With DFT-r2SCAN, we obtain for rhombohedral Bi₂Li₄Sr (space group R-3m, No. 166) a rms displacement at 298 K (Li, c) of 0.185 Å, a rms displacement at 298 K (Li, perpendicular to c) of 0.143 Å, a rms displacement at 298 K (Sr, c) of 0.105 Å, a rms displacement at 298 K (Sr, perpendicular to c) of 0.124 Å, a rms displacement at 298 K (Bi, c) of 0.115 Å and a rms displacement at 298 K (Bi, perpendicular to c) of 0.101 Å. Calculations on hexagonal Ba₂Bi₂OZn₂ (space group P6₃/mmc, No. 194) with r²SCAN+rVV10 yield a rms displacement at 298 K (Ba, c) of 0.109 Å, a rms displacement at 298 K (Ba, perpendicular to c) of 0.105 Å, a rms displacement at 298 K (Zn, c) of 0.099 Å, a rms displacement at 298 K (Zn, perpendicular to c) of 0.110 Å, a rms displacement at 298 K (Bi, c) of 0.102 Å and a rms displacement at 298 K (Bi, perpendicular to c) of 0.096 Å. Calculations on orthorhombic MgO₄PtZn (space group Imma, No. 74) with DFT-r2SCAN yield a rms displacement at 298 K (Pt, a) of 0.055 Å, a rms displacement at 298 K (Pt, b) of 0.046 Å, a rms displacement at 298 K (Pt, c) of 0.053 Å, a rms displacement at 298 K (O, a) of 0.072 Å, a rms displacement at 298 K (O, b) of 0.066 Å and a rms displacement at 298 K (O, c) of 0.071 Å. With r²SCAN+U, we obtain for triclinic CaCoO₇P₂ (space group P-1, No. 2) a rms displacement at 298 K (P, a) of 0.075 Å, a rms displacement at 298 K (P, b) of 0.070 Å, a rms displacement at 298 K (P, c) of 0.068 Å, a rms displacement at 298 K (O, a) of 0.100 Å, a rms displacement at 298 K (O, b) of 0.092 Å and a rms displacement at 298 K (O, c) of 0.089 Å. With DFT-r2SCAN, we obtain for Ca2NCl (space group R-3m) a rms displacement at 298 K (Ca, c) of 0.083 Å, a rms displacement at 298 K (Ca, perpendicular to c) of 0.082 Å, a rms displacement at 298 K (N, c) of 0.091 Å, a rms displacement at 298 K (N, perpendicular to c) of 0.081 Å, a rms displacement at 298 K (Cl, c) of 0.095 Å and a rms displacement at 298 K (Cl, perpendicular to c) of 0.103 Å. Calculations on Ba2CoSbO6 (space group I4/mmm) with r²SCAN+U yield a rms displacement at 298 K (O, c) of 0.081 Å and a rms displacement at 298 K (O, perpendicular to c) of 0.083 Å. With DFT-r2SCAN, we obtain for Gd5As2O10I (space group C2/m) a rms displacement at 298 K (O, a) of 0.084 Å, a rms displacement at 298 K (O, b) of 0.090 Å, a rms displacement at 298 K (O, c) of 0.101 Å, a rms displacement at 298 K (I, a) of 0.098 Å, a rms displacement at 298 K (I, b) of 0.093 Å and a rms displacement at 298 K (I, c) of 0.116 Å. Calculations on tetragonal aluminium monoxycarbide (Al₂CO) (space group I-42d, No. 122) with DFT-r2SCAN yield a rms displacement at 298 K (Al, c) of 0.063 Å, a rms displacement at 298 K (Al, perpendicular to c) of 0.065 Å, a rms displacement at 298 K (C, c) of 0.063 Å, a rms displacement at 298 K (C, perpendicular to c) of 0.067 Å, a rms displacement at 298 K (O, c) of 0.069 Å and a rms displacement at 298 K (O, perpendicular to c) of 0.066 Å. With DFT-r2SCAN, we obtain for tetragonal Ag₂MnS₄Sn (space group I-42m, No. 121) a rms displacement at 298 K (S, c) of 0.127 Å and a rms displacement at 298 K (S, perpendicular to c) of 0.135 Å. With r²SCAN+U, we obtain for NiWO4 (space group P2/c) a rms displacement at 298 K (O, a) of 0.074 Å, a rms displacement at 298 K (O, b) of 0.074 Å and a rms displacement at 298 K (O, c) of 0.071 Å. With DFT-r2SCAN, we obtain for tetragonal GaO₆SbTi (space group P4₂nm, No. 102) a rms displacement at 298 K (O, c) of 0.062 Å and a rms displacement at 298 K (O, perpendicular to c) of 0.072 Å. With r²SCAN+U, we obtain for CoMnAlO4 (space group P4122) a rms displacement at 298 K (Co, c) of 0.069 Å, a rms displacement at 298 K (Co, perpendicular to c) of 0.066 Å, a rms displacement at 298 K (Mn, c) of 0.066 Å, a rms displacement at 298 K (Mn, perpendicular to c) of 0.058 Å, a rms displacement at 298 K (Al, c) of 0.067 Å and a rms displacement at 298 K (Al, perpendicular to c) of 0.060 Å. Calculations on orthorhombic ordered Hg₀.₂₅Zn₀.₇₅Se (space group Pmn2₁, No. 31) with r²SCAN+rVV10 yield a rms displacement at 298 K (Hg, a) of 0.151 Å, a rms displacement at 298 K (Hg, b) of 0.156 Å, a rms displacement at 298 K (Hg, c) of 0.149 Å, a rms displacement at 298 K (Zn, a) of 0.122 Å, a rms displacement at 298 K (Zn, b) of 0.122 Å and a rms displacement at 298 K (Zn, c) of 0.121 Å. With DFT-r2SCAN, we obtain for Zn2NI (space group Pnma) a rms displacement at 298 K (I, a) of 0.114 Å, a rms displacement at 298 K (I, b) of 0.131 Å and a rms displacement at 298 K (I, c) of 0.125 Å. With DFT-r2SCAN, we obtain for SrGaH5 (space group Pnma) a rms displacement at 298 K (H, a) of 0.189 Å, a rms displacement at 298 K (H, b) of 0.202 Å and a rms displacement at 298 K (H, c) of 0.205 Å.